Calculated properties

## Ba4Bi2O [I4mm]
r²SCAN results
mass per unit volume: 6.16 g cm⁻³
signed distance to the hull of all other phases (positive above): -62 meV atom⁻¹
cohesive energy per atom: 3.93 eV atom⁻¹

## Ba3SbBO3 [P63/mmc], p-type carriers
r2SCAN with spin–orbit coupling results
thermoelectric power at 300 K and a carrier density of 1e+18 cm⁻³: 647 μV/K
thermoelectric power at 300 K and a carrier density of 1e+19 cm⁻³: 448 μV/K
thermoelectric power at 300 K and a carrier density of 1e+20 cm⁻³: 250 μV/K
thermoelectric power at 300 K and a carrier density of 1e+21 cm⁻³: 54 μV/K

## CrO(SO4) [Pnma]
HSE06 results
max. abs. magnetic moment per Cr atom (within atomic spheres): 1.94 μB
max. abs. magnetic moment per O atom (within atomic spheres): 0.42 μB

## Sc4Pt3Ag [R-3m]
r²SCAN results
bare plasma frequency ω_pl: 4.66 eV
RMS Fermi velocity: 4.88 ×10⁵ m/s
ρ·λ: 12.1 ×10⁻¹⁶ Ω m²
plasma frequency along the direction where it is lowest: 4.50 eV
ω_p,max: 4.73 eV
product of resistivity and electron mean free path along the most favourable axis: 11.6 ×10⁻¹⁶ Ω m²